Task: estimate the PBEsol result for NbTaC (#156).
Answer: unit cell volume (3 atoms) 41.15 Å³ and volume per atom 13.72 Å³

Task: estimate the BEEF-vdW result for Hf3Pb2BaO9 (#65).
Answer: volume of the unit cell 437.1 Å³ and number of formula units Z 2

Q: What does PBEsol give for BaH2GeO4 (#122)?
A: The unit cell volume is 400.5 Å³, the number of atoms in the cell is 32 and the volume per atom is 12.52 Å³.

Task: estimate the r²SCAN result for TaMo2TiSi4 (#25).
Answer: conventional cell volume (Z = 1) 120.4 Å³

Task: estimate the LDA result for PbTaNO2 (P4/mmm).
Answer: unit cell volume (5 atoms) 64.69 Å³

Q: What does r²SCAN give for GaPt2Sr2 (#15)?
A: The cell volume V is 469.6 Å³ and the number of formula units Z is 4.

Task: estimate the PBEsol result for Ba2PSbO6 (#225).
Answer: unit cell volume (40 atoms) 524.1 Å³ and volume per atom 13.10 Å³

Q: What does MACE-MPA-0 (machine-learned potential) give for VZr2N (#194)?
A: The conventional cell volume is 126.3 Å³, the number of atoms in the cell is 8 and the volume per atom is 15.79 Å³.